| Crystal | Symmetry | Case | Theory | Remark | Result | experiment |
|---|---|---|---|---|---|---|
| zirconium molybdate (ZrMo2O8) | C2/m, monoclinic | - | r2SCAN+rVV10 | relaxed again to a c axis 8% shorter than its try's | static dielectric constant 17 | - |
| NiSi | C2/m | - | DFT (PBEsol) | - | density of states within about 0.2 eV of the Fermi level 0.321 states/eV per atom; shear modulus (Hill average) 91.92 GPa; Young's modulus (Hill average) 238.1 GPa; Poisson's ratio (Hill average) 0.295; longitudinal speed of sound in a polycrystal 7.203 km/s; transverse speed of sound in a polycrystal 3.882 km/s | NiSi (Pnma): Young's modulus 132 GPa (average for polycrystalline thin film) |
| Ta0.5Hf0.5B2 | P6/mmm, hexagonal | statistically disordered mixed crystal | r2SCAN meta-GGA | - | mean nearest neighbour distances (Ta–B) 2.46 Å; mean nearest neighbour distances (Hf–B) 2.47 Å | - |
| Na2SnCl5F | Cm | - | HSE06 hybrid DFT | - | highest zone-centre vibration of the computed cell 443.3 cm⁻¹ | - |
| (101)-oriented tetragonal zirconium dioxide surface | - | outermost layer O, subsurface O and 2 Zr | r2SCAN meta-GGA | - | filled surface states above valence top 0.21 eV; tensile surface stress averaged over directions 3.8 N/m | - |
| K2LiEuCl6 | Fm-3m | - | HSE06 hybrid DFT | - | calculated least direct gap 2.48 eV | - |
| CaLu2O4 | Pnma, orthorhombic | - | HSE06 hybrid DFT | - | calculated least direct gap 5.35 eV; calculated band gap with spin-orbit coupling 5.33 eV; calculated least direct gap with spin-orbit coupling 5.33 eV | - |
| amorphous Ge27Te73 | - | - | r2SCAN+rVV10 | a learned potential made the glass; this method failed its lab check; its conductivities tend to be low | Allen-Feldman thermal conductivity (100 K) 0.121 W/(m K); Allen-Feldman thermal conductivity (150 K) 0.125 W/(m K); Allen-Feldman thermal conductivity (200 K) 0.126 W/(m K); Allen-Feldman thermal conductivity (250 K) 0.127 W/(m K); Allen-Feldman thermal conductivity (400 K) 0.128 W/(m K); Allen-Feldman thermal conductivity (500 K) 0.128 W/(m K) | - |
| Mg4Pd2Ag3 | P-3m1 | - | r2SCAN meta-GGA | - | bulk modulus 86 GPa | - |
| MnPd5Zn6 | Immm, orthorhombic | - | r2SCAN meta-GGA | - | nearest neighbours (Pd–Zn) 2.59 Å; nearest neighbours (Mn–Zn) 2.72 Å | - |
| K3CdZn2F9 | P-3m1, trigonal | - | r2SCAN meta-GGA | - | electrons per atom (filled shells, K 3p) 6.0; band centre from the valence band top (filled shells, K 3p) -11.08 eV; electrons per atom (filled shells, Cd 4d) 9.9; band centre from the valence band top (filled shells, Cd 4d) -5.63 eV; electrons per atom (filled shells, Zn 3d) 10; band centre from the valence band top (filled shells, Zn 3d) -3.17 eV | - |
| ErRu2P2 | I4/mmm, tetragonal | - | r2SCAN meta-GGA | - | interband ε2 (3 eV) 13; interband ε2 (5 eV) 11 | - |
| Ca2N on 4H-SiC(0001) | - | - | r2SCAN meta-GGA | - | interface energy 1.74 J/m² | - |
| W2Mo3S9Se | - | neutral S vacancy (site 8 of 9) in a sheet, 30-atom cell, from the pure elements | r2SCAN+SOC | doubtful: it includes the strain energy of another functional's geometry | formation energy 2.9 eV | - |
| InAlS3 | Cmc21, orthorhombic | - | r2SCAN and r2SCAN+rVV10 | - | largest Pockels coefficient 2.85 pm/V; largest n3r 29.5 pm/V; largest n3r over the permittivity along the field 2.52 pm/V | - |
| MgTeO4 | P2/c, monoclinic | Li substituting for Mg | r2SCAN with HSE06 band edges | further charges may be stable | emission width at 300 K (electron capture at charge 0) 0.69 eV | - |
| Mg2SnSiN4 | I-42m | - | r2SCAN meta-GGA | - | largest Pockels coefficient 1.12 pm/V; largest n3r 12.0 pm/V; largest n3r over the permittivity along the field 1.35 pm/V | - |
| TlSr2CaCu2O7 | P4/mmm, tetragonal | - | r2SCAN meta-GGA | metallic, and in good metals electrons carry most of the heat | bulk over shear modulus 1.94; longitudinal sound speed 5.77 km/s; transverse sound speed 3.19 km/s; mean sound speed 3.56 km/s; Debye temperature 450 K; minimum lattice thermal conductivity 1.2 W/(m K) | - |
| TaAl7 | Fm-3m | neutral Al-on-Ta antisite, 64-atom cell, Al-rich | HSE06 hybrid DFT | doubtful: it includes the strain energy of another functional's geometry | formation energy -0.6 eV | - |
| Y2Rh5B4 | Fmmm, orthorhombic | - | r2SCAN meta-GGA | - | states at the Fermi level per eV per atom of its element (Y 4d) 0.67; states at the Fermi level per eV per atom of its element (Rh 4d) 0.26; states at the Fermi level per eV per atom of its element (B 2p) 0.17 | - |
| CeMgAg | P-62m, hexagonal | - | r2SCAN meta-GGA | - | mean Bader charge (Ce) 1.23 e; mean Bader charge (Mg) 1.11 e; mean Bader charge (Ag) -2.34 e | - |
| Pa6NCl15 | Im-3m, cubic | - | r2SCAN+rVV10 | - | net magnetic moment 0.2 μB/atom | - |
| Al2TiV2O10 | P-1, triclinic | - | r2SCAN+U | - | shear modulus 63 GPa; Young's modulus 157 GPa | - |
| GdCuGe | P63/mmc, hexagonal | - | r2SCAN meta-GGA | - | nearest neighbours (Cu–Ge) 2.43 Å; nearest neighbours (Gd–Cu) 3.09 Å | - |
| BaAg4Ga2 | Cmmm, orthorhombic | - | r2SCAN meta-GGA | - | interband ε2 (0.5 eV) 50; interband ε2 (0.75 eV) 39; interband ε2 (1 eV) 26; interband ε2 (1.25 eV) 21; interband ε2 (1.5 eV) 17; interband ε2 (2 eV) 15 | - |
| Cs2CuAuC4 | P4/mmm | - | r2SCAN meta-GGA | - | bulk modulus 31 GPa | - |
| NbMo5PtAg | Pmm2, orthorhombic | neutral Mo-on-Nb antisite defect, 32-atom supercell, referenced to the pure elements | DFT (PBEsol) | - | formation energy 0.3 eV | - |
| La5Sn4 | Pnma, orthorhombic | - | r2SCAN meta-GGA | - | mean Bader charge (La) 1.37 e; mean Bader charge (Sn) -1.71 e | - |
| amorphous Nb58Ti42 oxide | - | - | r2SCAN+rVV10 | a learned potential made the glass | density 4.178 g/cm³; Young's modulus 80.702 GPa; mean coordination of the cations 5.565; mean bond length 1.946 Å; formation energy -3.008 eV/atom | - |
| beryllia (BeO) | P63/m, hexagonal | under an applied pressure of 4.5 GPa | HSE06+BSE | - | binding energy of the lowest direct exciton 0.813 eV; energy of the lowest bright exciton 7.659 eV; refractive index at 589 nm with excitons 1.683 | BeO (bromellite, P63mc) at ambient pressure: refractive index 1.728 (single crystal, birefringent); BeO (wurtzite, P63mc) at ambient pressure: exciton binding energy 175 meV, or 0.175 eV |
| Ti5Mo4Cu | P4/mmm, tetragonal | - | DFT (PBEsol) | - | volume 15 Å³/atom | - |
| CdGaBiSe | R3m, rhombohedral | - | r2SCAN meta-GGA | - | lowest optical phonon at the zone centre (negative if imaginary) 34.25 cm⁻¹ | - |